| Compound | Symmetry | Method | Mean Gd spin moment together with the spin it induces in its surroundings [μB] |
|---|---|---|---|
| GdBrF₂ | R3̄m | r2SCAN+rVV10 | 7 |